{"compound": "Ba2V2OSe2F2", "space_group": "I4/mmm", "method": "r²SCAN + spin-orbit coupling", "magnetic anisotropy constant [MJ/m³]": 0.13, "magnetic anisotropy energy [meV per magnetic atom]": 0.072}
{"compound": "RbMnBr2Cl", "space_group": "R-3m", "method": "r²SCAN + spin-orbit coupling", "magnetic anisotropy constant [MJ/m³]": -0.068, "magnetic anisotropy energy [meV per magnetic atom]": -0.061}
{"compound": "monoclinic Ga2Cr2V3", "space_group": "C2/m", "method": "r²SCAN + spin-orbit coupling", "magnetic anisotropy constant [MJ/m³]": 0.087, "magnetic anisotropy energy [meV per magnetic atom]": 0.010}
{"compound": "tetragonal PdMn2Cs4F12", "space_group": "I41/amd", "method": "r²SCAN + spin-orbit coupling", "magnetic anisotropy constant [MJ/m³]": -0.16}
{"compound": "Cr2FeGeN", "space_group": "Pmm2", "method": "r²SCAN + spin-orbit coupling", "magnetic anisotropy constant [MJ/m³]": 1.09, "magnetic anisotropy energy [meV per magnetic atom]": 0.14}
{"compound": "Rb2WF6", "space_group": "P-3m1", "method": "r²SCAN + spin-orbit coupling", "remark": "may be wrong, to judge by measurements", "magnetic anisotropy constant [MJ/m³]": -28.6, "magnetic anisotropy energy [meV per magnetic atom]": -27, "spin magnetisation [T]": 0.15}
{"compound": "tetragonal PtCs2O2", "space_group": "I4/mmm", "method": "r²SCAN + spin-orbit coupling", "remark": "may be wrong, to judge by measurements", "magnetic anisotropy constant [MJ/m³]": -46.6, "magnetic anisotropy energy [meV per magnetic atom]": -39}
{"compound": "trigonal Ni3SrBa", "space_group": "P3m1", "method": "r²SCAN + spin-orbit coupling", "magnetic anisotropy constant [MJ/m³]": 0.034, "magnetic anisotropy energy [meV per magnetic atom]": 0.0091}
{"compound": "tetragonal AgMnLaGe2", "space_group": "I-4m2", "method": "r²SCAN + spin-orbit coupling", "magnetic anisotropy constant [MJ/m³]": -0.47, "magnetic anisotropy energy [meV per magnetic atom]": -0.30, "spin magnetisation [T]": 0.46}
{"compound": "orthorhombic FeCr3Ta4", "space_group": "Pmmm", "method": "r²SCAN + spin-orbit coupling", "magnetic anisotropy constant [MJ/m³]": 0.85, "magnetic anisotropy energy [meV per magnetic atom]": 0.15, "spin magnetisation [T]": 0.15}
{"compound": "hexagonal MnZr3Hf3Sb2", "space_group": "P-62m", "method": "r²SCAN + spin-orbit coupling", "magnetic anisotropy constant [MJ/m³]": 0.64, "magnetic anisotropy energy [meV per magnetic atom]": 0.77}
{"compound": "orthorhombic Ir5Co", "space_group": "Cmmm", "method": "r²SCAN + spin-orbit coupling", "magnetic anisotropy constant [MJ/m³]": 3.18, "magnetic anisotropy energy [meV per magnetic atom]": 1.6}
{"compound": "monoclinic Cr3Se4", "method": "r²SCAN + spin-orbit coupling", "magnetic anisotropy constant [MJ/m³]": 0.10, "magnetic hardness parameter": 0.43, "bound on the energy product [kJ/m³]": 129, "spin magnetisation [T]": 0.83}
{"compound": "monoclinic manganese(II) perrhenate", "space_group": "C2/m", "method": "r²SCAN + spin-orbit coupling", "magnetic anisotropy constant [MJ/m³]": 0.13, "magnetic anisotropy energy [meV per magnetic atom]": 0.13}
{"compound": "tetragonal ZnCo2Hf3", "space_group": "P4/mmm", "method": "r²SCAN + spin-orbit coupling", "magnetic anisotropy constant [MJ/m³]": 2.44, "magnetic anisotropy energy [meV per magnetic atom]": 0.75}
{"compound": "tetragonal Ga2Pt2FeMnTi2", "space_group": "P-4m2", "method": "r²SCAN + spin-orbit coupling", "magnetic anisotropy constant [MJ/m³]": -2.50, "magnetic anisotropy energy [meV per magnetic atom]": -0.90, "spin magnetisation [T]": 0.19}
{"compound": "Y2Ru3Ga4", "space_group": "Fmmm", "method": "r²SCAN + spin-orbit coupling", "magnetic anisotropy constant [MJ/m³]": 0.95, "magnetic anisotropy energy [meV per magnetic atom]": 0.32}
{"compound": "monoclinic Pt5Pd2Ni5", "space_group": "C2/m", "method": "r²SCAN + spin-orbit coupling", "magnetic anisotropy constant [MJ/m³]": 2.11, "magnetic anisotropy energy [meV per magnetic atom]": 0.43, "magnetic anisotropy field [T]": 10, "magnetic hardness parameter": 3.13, "bound on the energy product [kJ/m³]": 54, "spin magnetisation [T]": 0.52}
{"compound": "Sc2Mn3RhSi4", "space_group": "P-4m2", "method": "r²SCAN + spin-orbit coupling", "magnetic anisotropy constant [MJ/m³]": 0.72, "spin magnetisation [T]": 0.11}
{"compound": "monoclinic FeK2O3", "space_group": "C2/c", "method": "r²SCAN + spin-orbit coupling", "magnetic anisotropy constant [MJ/m³]": 0.53, "magnetic anisotropy energy [meV per magnetic atom]": 0.31}
{"compound": "orthorhombic Ir4RuMn", "space_group": "Pmmm", "method": "r²SCAN + spin-orbit coupling", "magnetic anisotropy constant [MJ/m³]": 5.15, "magnetic anisotropy energy [meV per magnetic atom]": 2.7}
{"compound": "hexagonal Bi2CrZr6", "space_group": "P-62m", "method": "r²SCAN + spin-orbit coupling", "magnetic anisotropy constant [MJ/m³]": 0.11, "magnetic anisotropy energy [meV per magnetic atom]": 0.14, "spin magnetisation [T]": 0.16}
{"compound": "orthorhombic Fe5ZrB2", "space_group": "Immm", "method": "r²SCAN + spin-orbit coupling", "magnetic anisotropy constant [MJ/m³]": 0.27, "magnetic anisotropy energy [meV per magnetic atom]": 0.030, "magnetic anisotropy field [T]": 0.48, "magnetic hardness parameter": 0.41, "bound on the energy product [kJ/m³]": 359, "spin magnetisation [T]": 1.42}
{"compound": "tetragonal Ru4CrSc3", "space_group": "P4/mmm", "method": "r²SCAN + spin-orbit coupling", "magnetic anisotropy constant [MJ/m³]": 0.16}